Calculated properties

## Sr₂Mg₁₂Au₇ in P-6, No. 174
r2SCAN results
elastic constant C11: 83.0 GPa
elastic constant C12: 46.3 GPa
elastic constant C13: 52.7 GPa
elastic constant C33: 70.5 GPa
elastic constant C44: 28.7 GPa

## Sr₇H₁₂Br₂ in P-6, No. 174
r2SCAN results
V/N: 16.7 Å³/atom

## CuPt-ordered Ga₂AsP, Si substituting for Ga (SiGa), 3a site, fractional coordinates 0, 0, 0, growth limit where the defect forms most readily
r2SCAN with HSE06 band edges results
defect formation energy E^f for a mid-gap Fermi level: 0.36 eV

## terbium niobate (TbNbO₄) in C2/c, No. 15
r2SCAN results
remark: 4f levels left out
E above hull: 0.0 meV/atom
density: 7.04 g/cm^3

## NaLaEuH6 in P3
r2SCAN results
electron effective mass m*: 0.99 m_e

## CdZnSn2Sb4 in I-4
r2SCAN+rVV10 results
Cd 4d PDOS per atom integrated over occupied states: 10
normalized first moment of the occupied Cd 4d projected density of states about the VBM: -8.83 eV
Zn 3d PDOS per atom integrated over occupied states: 10
normalized first moment of the occupied Zn 3d projected density of states about the VBM: -7.35 eV
Sn 5s PDOS per atom integrated over occupied states: 1.4
normalized first moment of the occupied Sn 5s projected density of states about the VBM: -8.07 eV

## Ti₂Ru₃Sb₂ in R3m, No. 160
r2SCAN results
remark: signs depend on the cell's orientation
ionic part of the EO coefficient r33: -0.86 pm/V
ionic part of the EO coefficient r51: 0.63 pm/V
ionic part of the EO coefficient r13: 0.24 pm/V
ionic part of the EO coefficient r22: 0.33 pm/V

## NiMn(SeO₄)₂ in P-3m1, No. 164
HSE06 results
theoretical band gap: 4.13 eV